Calculated properties

tetragonal Sc2CrGaC (#123) was studied in DFT (r2SCAN), where its unsigned quadrupole coupling constant (QCC) of Cr equals 52.6 MHz, its highest NQR transition frequency for Cr equals 26.3 MHz, its Vzz(Ga) equals -2.79 ×10²¹ V/m², its electric field gradient asymmetry η at the gallium nucleus equals 0.00, its unsigned quadrupole coupling constant (QCC) of Ga equals 11.6 MHz and its highest NQR transition frequency for Ga equals 5.78 MHz.
SrP6N12H4 (Fmm2) was studied in DFT (r2SCAN), where its unsigned quadrupole coupling constant (QCC) of H equals 0.233 MHz and its highest NQR transition frequency for H equals 0.185 MHz.
Within r2SCAN+rVV10, hexagonal CrNbSe4 (#187) is found to have an unsigned quadrupole coupling constant (QCC) of Nb of 59.3 MHz and a highest NQR transition frequency for Nb of 9.88 MHz.
Within DFT (r2SCAN), rhombohedral CaMg2Pd2As2 (#166) is found to have an unsigned quadrupole coupling constant (QCC) of Mg of 4.55 MHz, a highest NQR transition frequency for Mg of 1.37 MHz, a Vzz(As) of -1.76 ×10²¹ V/m², an electric field gradient asymmetry η at the arsenic nucleus of 0.00, an unsigned quadrupole coupling constant (QCC) of As of 13.2 MHz and a highest NQR transition frequency for As of 6.62 MHz.